| formula | space group | case | functional | result |
|---|---|---|---|---|
| CsGaSe3 | P21/c, #14 | - | r2SCAN+rVV10 | formation energy -0.9 eV atom⁻¹ |
| FePtNi2 | Pmma, #51 | -1.2% uniaxial strain along [100] | EAM (force field) | E_strained − E_unstrained 0.788 meV atom⁻¹; stress along the uniaxial loading direction (positive for tension) -1.878 GPa |
| NiRuAl2 | P4/mmm | - | PET-OMat-S (machine-learned potential) | polycrystalline shear modulus in the Voigt-Reuss-Hill approximation 96.66 GPa; Young's modulus (Voigt–Reuss–Hill average) 243.9 GPa; C11 265.6 GPa; C12 124.4 GPa; C13 114.4 GPa; C33 296.9 GPa |
| Na2Be3Al2F14 | P21 | - | r2SCAN, of the electrons alone, at long wavelengths | optical birefringence 0.011; refractive index n 1.310 |
| LiNiVO4 | Cmcm | - | r2SCAN+U | computed band gap 3.2 eV |
| PrRuC2 | Amm2, #38 | - | r²SCAN | formation energy -0.2 eV atom⁻¹ |
| SrNiP | P63/mmc, #194 | - | r²SCAN | current spin polarization P (majority minus minority) 0.0 % |
| α-ThSi2-type LaSi2 | I41/amd | - | phonons alone in PBEsol, at 300 K | electron mean free path at 300 K 6.3 nm |